Computed values

At the Boltzmann transport at a constant relaxation time (r²SCAN's bands fitted to HSE06's, without spin-orbit coupling) level, pyrite-type osmium ditelluride (temperature: 600, bands: hse06, doping: 21) shows a maximum p-type power factor at 600 K (τ = 10 fs) of 55.6 μW/(cm K²), a (S²σ)_max for hole doping along the highest-PF axis (CRTA, τ = 10 fs, T = 600 K) of 55.6 μW/(cm K²) and a ratio of the maximum p-type power factor along the best axis to the worst-axis power factor at the same carrier concentration and 600 K of 1.0.